{"compound": "InSrNaI₄", "space_group": "Imma", "method": "r2SCAN+rVV10", "computed band gap [eV]": 2.6}
{"compound": "PdSBr₂", "space_group": "P-1", "method": "r2SCAN+rVV10 shifted to the HSE06 gap", "computed onset above band gap [eV]": 0.25, "onset of direct absorption at 10 per μm [eV]": 2.59, "direct absorption at 589 nm [per μm]": 0.00, "efficiency of an ideal solar cell 0.5 μm thick by direct absorption [%]": 13.0}
{"compound": "Fe₂GdSi₂", "space_group": "I4/mmm", "method": "r²SCAN", "absorption of a small sphere in water (400 to 700 nm) [μm²/μm³]": 16, "absorption of a small sphere in water (700 to 1350 nm) [μm²/μm³]": 7.0}
{"compound": "Cu₂Ir", "space_group": "P-3m1", "system": "Pd substituting for Cu (Pd_{Cu}), sublattice concentration 1/18", "method": "PBEsol+DMFT", "largest lasting moment of a d shell in the paramagnet [μB]": 0.023, "largest instantaneous moment of a d shell [μB]": 0.659}
{"compound": "GdI₃O₉", "space_group": "P2₁/c", "method": "r2SCAN shifted to the HSE06 gap", "refractive index at 589 nm (along b)": 1.97, "refractive index at 589 nm (at 39° from c)": 2.02, "refractive index at 589 nm (at 49° from a)": 2.07}
{"compound": "CdI2-type ZrSe₂", "system": "electrons", "method": "HSE06 with spin–orbit coupling", "Seebeck coefficient at 600 K (doping 1e+18 per cm³) [μV/K]": -666, "Seebeck coefficient at 600 K (doping 1e+19 per cm³) [μV/K]": -472, "Seebeck coefficient at 600 K (doping 1e+20 per cm³) [μV/K]": -279, "Seebeck coefficient at 600 K (doping 1e+21 per cm³) [μV/K]": -120}
{"compound": "Ga₂Ir₂YLa", "space_group": "P-3m1", "method": "r²SCAN", "volume [Å³ per atom]": 21}
{"compound": "PtHf₆C₄", "space_group": "Cmcm", "system": "temperature: 300, mass of: C, mass: 48.0", "method": "Boltzmann equation in r2SCAN, with C's mass set to 48", "remark": "without scattering by electrons; metallic, and in good metals electrons carry most of the heat; the lattice part leaves out scattering by electrons, so may be too high", "lattice thermal conductivity along b at 300 K by the Boltzmann equation in r2SCAN, with one element's mass changed [W/(m K)]": 10.77, "lattice thermal conductivity along c at 300 K by the Boltzmann equation in r2SCAN, with one element's mass changed [W/(m K)]": 7.06}
{"compound": "CdMn2SnO6", "space_group": "R3", "method": "r2SCAN+U", "energy above hull [meV/atom]": 50, "density [g/cm³]": 6.30, "formation energy with spin-orbit coupling [eV/atom]": -1.833}
{"compound": "Fm-3m Co(111) on P3121 GaPO4(0001)", "method": "r2SCAN+rVV10", "shortest distance across [Å]": 1.96, "interface dipole [eV]": -0.98}
{"compound": "Tl4TeBrF", "space_group": "P21/m", "method": "r2SCAN+rVV10", "field gradient Vzz (F) [×10²¹ V/m²]": -1.58, "field gradient's asymmetry (F)": 0.03}
{"compound": "Al₄PAsSb₂", "space_group": "P-4m2", "method": "r²SCAN", "computed band gap [eV]": 1.0}